Hf₂Mg₂BaO₇ (I4/mmm, No. 139) by DFT-r2SCAN → E(VB) − E(VB−1) 0.00 eV